DFT results

Al3Co2La (space group P6/mmm, #191); r²SCAN; conventional cell volume (6 atoms) 101.5 Å³
VMoWS6 (space group Cm, #8); rev-vdW-DF2; conventional cell volume 313.1 Å³; number of atoms in the cell 18
InAuAg2 (space group Fm-3m, #225); GGA-PBE; conventional cell volume (Z = 4) 305.0 Å³; volume per atom 19.06 Å³
zinc-blende BeS; GAM; conventional cell volume (Z = 4) 119.0 Å³
LaNiCuGa (space group R3m); r²SCAN; conventional cell volume (hexagonal axes, 12 atoms) 226.9 Å³
SnLiSr (space group P-6m2, #187); r²SCAN; conventional cell volume (Z = 1) 85.73 Å³; volume per atom 28.58 Å³
Ga5FeU (space group P4/mmm, #123); r²SCAN; conventional cell volume 123.4 Å³; number of formula units Z 1
Ga6NP4As (space group P3m1); GFN1-xTB (tight binding); conventional cell volume (Z = 1) 254.2 Å³; volume per atom 21.18 Å³
Cs2CaZn2Se3S (space group Cm); r2SCAN+rVV10; conventional cell volume (Z = 2) 509.1 Å³
pyrite-type ZnS2; SCAN; conventional cell volume 209.3 Å³; number of atoms in the cell 12
PdRb2F3Cl (space group Amm2, #38); PET-MAD-S 1.6 (machine-learned potential); conventional cell volume (14 atoms) 311.0 Å³
Mg2Si2P3As (space group C2); MS1; conventional cell volume 345.3 Å³; number of formula units Z 2
RbCaCl3 (space group P4/mbm); GGA-PBEsol; conventional cell volume 292.8 Å³; number of atoms in the cell 10
GaInS3 (space group P6_1, #169); HSE; conventional cell volume (Z = 6) 727.8 Å³; volume per atom 24.26 Å³
Cd3Mg2Se2Te3 (space group I-4m2, #119); HSE; conventional cell volume 641.2 Å³; number of formula units Z 2; volume per atom 32.06 Å³
rock-salt KI; GGA-PBEsol; conventional cell volume (Z = 4) 343.8 Å³